| Formula | Space group | Functional | Remark | net moment m per formula unit [μ_B] |
|---|---|---|---|---|
| Ni6Si2B | P-62m | DFT-r2SCAN | - | 0.00 |
| Cd1 Ga1 Sb1 Te1 | R3m | DFT-HSE06 | - | 0.00 |
| C16 Co2 F24 Se8 | P1̄ | DFT-r2SCAN | another spin order may be lower | 2.0 |
| BaTi2As2O | P4/mmm | DFT-r2SCAN | - | 0.00 |
| copper molybdenum oxide (CuMoO₄) | P4/nbm | WC | another spin order may be lower | 0.99 |
| cesium bismuth indium sulfide (Cs₂BiInS₄) | P2/c | r2SCAN+rVV10 | - | 0.00 |
| cobalt indium fluoride (CoInF₆) | P1̄ | r2SCAN+U | - | 0.00 |
| Br1 Mn2 P1 | P3m1 | revTPSS | - | 0.11 |
| Re13Fe3 | Amm2 | vdW-DF2 | another spin order may be lower | 2.11 |
| Y6Bi17TcO36 | P1 | HSEsol | the magnetic order is undecided | 4.00 |
| intermetallic MnOs | Pm3̄m | DFT-r2SCAN | - | 3.03 |
| Ba1 H2 O4 Si1 | Fdd2 | DFT-r2SCAN | - | 0.00 |